First-principles data

Crystal & Space group & Case & Functional & Result \\
\hline
GdSeF & P4/nmm & - & r2SCAN meta-GGA & principal EFG component V_zz at the F site 0.74 ×10²¹ V/m²; fluorine electric field gradient (EFG) asymmetry parameter 0.00 \\
K2LiScI5Br & Cm & - & r2SCAN50 & theoretical band gap 6.22 eV \\
C6H10ClNO & C2/c & - & r2SCAN+rVV10 & conduction-band effective mass at 7° from [101] 3.2 m₀; conduction-band effective mass at 22° from [10−1] 3.9 m₀; effective mass of electrons along the crystallographic b axis 6.3 m₀ \\
FePd6Cu5 & Cmmm & - & r2SCAN meta-GGA & bulk elastic modulus 175 GPa \\
Sc5ZrCu4 & P4/mmm & - & r2SCAN meta-GGA & bulk elastic modulus 87 GPa \\
Sr2Eu2Bi2O & I4/mmm & - & r2SCAN+rVV10 & Eu NQCC (absolute value) 486 MHz; Eu NQR frequency ν_NQR (highest line) 145 MHz; principal EFG component V_zz at the Bi site -6.01 ×10²¹ V/m²; bismuth electric field gradient (EFG) asymmetry parameter 0.00; Bi NQCC (absolute value) 61.3 MHz; Bi NQR frequency ν_NQR (highest line) 10.2 MHz \\
Ca2HfO4 & Pbam & electrons & HSE06 with spin–orbit coupling & thermoelectric power (TEP) at 600 K with doping of 1e+18 per cubic centimetre -542 uV/K; thermoelectric power (TEP) at 600 K with doping of 1e+19 per cubic centimetre -346 uV/K; thermoelectric power (TEP) at 600 K with doping of 1e+20 per cubic centimetre -164 uV/K; thermoelectric power (TEP) at 600 K with doping of 1e+21 per cubic centimetre -53 uV/K \\
RuIr5B4 & C2/m & - & r2SCAN meta-GGA & formation enthalpy -0.27 eV per atom \\
Au2SnSb & Pmc2_1 & - & DFT (PBEsol) & volume 21.8 A^3/atom \\
magnesium germanium diphosphide & I-42d & calculated at 600 K & r2SCAN meta-GGA & cutoff frequency for 50% of the phonon heat transport 62 cm-1; cutoff frequency for 90% of the phonon heat transport 148 cm-1 \\
orthorhombic silicon(IV) sulfide & Ibam & - & r2SCAN+rVV10 & bulk elastic modulus 17 GPa \\
Be4Si2O7(OH)2 & Cmc2_1 & - & r2SCAN meta-GGA & constant-volume specific heat capacity at 298 K 0.936 kJ/(kg K) \\